DFT results

formula; theory; result
ZrH2(101) [I4/mmm]/CoSi(110) [P213] interface; r²SCAN+rVV10; "work of separation 2.18 J/m2; shortest interatomic distance across the interface 1.72 Å; Φ(ZrH2) − Φ(CoSi) -1.31 eV"
Cs2PbCl6(111) [Fm-3m]/Sb2Te3(0001) [R-3m] interface; r²SCAN+rVV10; "work of separation 0.221 J/m2; shortest interatomic distance across the interface 3.75 Å; interfacial dipole energy 0.638 eV"